r²SCAN run on Zr3Ti4 (P63/m) finished: energy of formation = 0.06 eV/atom
r2SCAN+rVV10 run on Ba4GeAs4 (P42/nmc) finished: shear modulus = 20.9 GPa, Young's modulus = 53.3 GPa, Poisson ratio = 0.28, density = 5.09 g/cm³, hydrostatic bulk modulus = 40.0 GPa, universal anisotropy index = 0.66; vs experiment: Ba4GeAs4 (P-43n): density 5.04 g/cm³ (single crystal, measured density)
r2SCAN+rVV10 run on ZrNI on In2Se3-up (remark: unreliable, as it has next to no gap) finished: binding energy = 14.23 meV/Å², spacing = 3.638 Å
r²SCAN run on CdZn7S5Se3 (P3m1) (remark: without LO-TO splitting) finished: top optical phonon = 336 cm-1
r2SCAN+U run on RbInNpCl6 (P42nm) finished: sizes of spin moments (with spin-orbit coupling, Np) = 2.74 μB, net spin moment (with spin-orbit coupling) = 2.87 μB per formula unit
HSE06 run on SrAg7F12 (Cm) finished: computed band gap = 0.00 eV
r2SCAN+U+rVV10 run on NiFe2Br6Cl2 (P-3) finished: layer net moment = 8 μB per formula unit, layer thickness between outermost nuclei = 8.79 Å, layer strain when freed = 0.0 %, layer spacing in the crystal = 8.92 Å, shortest contact between layers = 3.71 Å
r²SCAN run on Ta4NbMo (C2/m) finished: nearest neighbours (Ta–Mo) = 2.77 Å, nearest neighbours (Ta–Nb) = 2.82 Å
r²SCAN run on Li8CdTl3 (Cm) finished: states at the Fermi level = 0.32 per eV per atom
r²SCAN run on Mg2InSbN4 (Pmn21), (010) surface, ending in Mg2N2 over InSbN finished: outer atoms move out from slab middle (Mg) = -0.22 Å, outer atoms move out from slab middle (N) = -0.04 Å
r²SCAN run on zinc-blende CdTe (F-43m), Ag on Cd's site next to As on Te's site (remark: the host may rearrange around Ag_Cd–As_Te(0)) finished: transition level above valence band (+2/0) = -0.10 eV, transition level above valence band (0/-1) = 0.16 eV
r2SCAN+rVV10 with HSE06 band edges run on PtP2 (110) (Pa-3) deposited on CuInS2 (110) (I-42d) finished: valence offset (film less substrate) = -0.0247 eV, conduction offset (film less substrate) = 0.544 eV
HSE06 with spin–orbit coupling run on Al0.1875Ga0.8125As0.5625Sb0.4375/InP on InP(001) finished: electron barrier from the first layer into the second = -0.271 eV, hole barrier from the first layer into the second = 0.720 eV, computed first layer's gap = 0.935 eV, computed second layer's gap = 1.384 eV
r²SCAN run on SrAuO2 (C2/m), at a temperature of 300 K finished: frequency below which heat is carried (50%) = 50 cm-1, frequency below which heat is carried (90%) = 160 cm-1
MACE-MPA-0 (machine-learned potential) run on Mn2SnNi9 (P-3m1) finished: lowest optical phonon at the zone centre (negative if imaginary) = 98.34 cm⁻¹
HSE06 run on Ca2Hf7O16 (R-3), chlorine on the oxygen site, 18f lattice site located at 0.01, 0.29, 0.96 finished: transition level above valence band (+1/-1) = 4.53 eV, transition level below conduction band (+1/-1) = 1.45 eV
G0W0+BSE run on BaScF5 (P4/mmm) finished: binding energy of the lowest direct exciton = 1.791 eV, energy of the lowest bright exciton = 8.004 eV, refractive index at 589 nm with excitons = 1.670
r2SCAN with HSE06 band edges run on ordered BeTe0.5S0.5 (I-42d), aluminum on the beryllium site, at the allowed chemical potentials that minimize its formation energy finished: formation energy with Fermi level in mid gap = 0.51 eV
r2SCAN with HSE06's shift run on non-crystalline Al0.4B0.29Si0.26Zr0.05O1.655 (remark: a learned potential made the glass) finished: computed Tauc gap = 6.170 eV, refractive index at 633 nm = 1.580
r2SCAN+U with spin–orbit coupling run on BaNiO2 (Cmcm) finished: undoped conductivity over relaxation time (900 K) = 0.00035 ×10¹⁸ per Ω m s
r2SCAN+U run on FrGaCr2O8 (P-3) finished: mean Bader basin volume (Fr) = 38.7 Å³, mean Bader basin volume (Ga) = 6.8 Å³, mean Bader basin volume (Cr) = 7.3 Å³, mean Bader basin volume (O) = 16.6 Å³
evGW@r2SCAN run on Mg3Nb6O11 (P-3m1), +0.75% equibiaxial strain in (10-10) finished: computed smallest direct gap = 1.892 eV
r²SCAN run on MgSiAs2 (Pna21) finished: energy of formation = -0.42 eV/atom
r²SCAN run on Mn2Co3Zn (Cmmm) finished: field gradient Vzz (Mn) = -0.90 ×10²¹ V/m², field gradient's asymmetry (Mn) = 0.45, quadrupole coupling size (Mn) = 7.20 MHz, highest NQR line (Mn) = 2.08 MHz, field gradient Vzz (Zn) = 2.27 ×10²¹ V/m², field gradient's asymmetry (Zn) = 0.12
PBEsol run on In5GaAlP7 (R3m) finished: computed smallest direct gap = 0.614 eV
r2SCAN with HSE06 band edges run on marcasite FeS2, oxygen on the sulfur site finished: unpaired electrons (charge +1) = 1, unpaired electrons (charge 0) = 0.00, unpaired electrons (charge -1) = 1, unpaired electrons (charge -2) = 0.00
HSE06 run on V3Mo2Ru (P4/mmm) finished: computed band gap = 0.00 eV
r²SCAN run on MgNi6As3P (P-6m2) finished: permittivity at 633 nm (ε1) = -0.82, permittivity at 633 nm (ε2) = 14
r²SCAN run on Ba4PdTaO8 (Cmmm) finished: electrons per atom (filled shells, O 2p) = 5.1, band centre from the valence band top (filled shells, O 2p) = -2.86 eV
PET-OMAD-S (machine-learned potential) run on orthorhombic LaYO3 (Pnma), +2.4% biaxial strain in the (001) plane, other dimensions held finished: energy relative to the unstrained cell = 14.54 meV/atom, mean in-plane stress, positive in tension = 6.093 GPa
Boltzmann equation in PET-MAD, on a structure that the potential relaxed and DFT didn't, with Ca's mass set to 24.3 run on CaMgZnP2 (P3m1), temperature: 300, mass of: Ca, mass: 24.3 finished: share of the lattice thermal conductivity that is tunnelling between modes at 300 K by the Boltzmann equation in a learned potential, with one element's mass changed = 2.63 %, share of the heat-carrying phonons' scattering that is by four-phonon collisions at 300 K by the Boltzmann equation in a learned potential, with one element's mass changed = 5.7 %, free path beyond which half of the heat is carried at 300 K by the Boltzmann equation in a learned potential, with one element's mass changed = 26.4 nm, lattice thermal conductivity along a at 300 K by the Boltzmann equation in a learned potential, with one element's mass changed = 5.27 W/(m K), lattice thermal conductivity along b at 300 K by the Boltzmann equation in a learned potential, with one element's mass changed = 5.27 W/(m K), lattice thermal conductivity along c at 300 K by the Boltzmann equation in a learned potential, with one element's mass changed = 3.52 W/(m K)
BEEF-vdW run on RbKSc2Sb2O (I4mm) finished: density of states within about 0.2 eV of the Fermi level = 0.059 states/eV per atom